Calculated properties

- monoclinic BiCsO$_{2}$ (C2/c): r2SCAN cell volume V (Z = 4) 392.9 Å³
- tetragonal ordered Mg$_{0.2}$Zn$_{0.8}$Se$_{0.4}$Te$_{0.6}$ (I$\bar{4}$m2): HISS unit-cell volume 536.6 Å³, number of atoms in the cell 20
- LiBiF4 (I41/a): HSE06 unit-cell volume (24 atoms) 314.6 Å³, volume per atom 13.11 Å³
- rhombohedral As$_{2}$Au$_{3}$CsRb$_{2}$ (R$\bar{3}$m): PBEsol unit cell volume (hexagonal axes, Z = 3) 711.9 Å³, volume per atom 29.66 Å³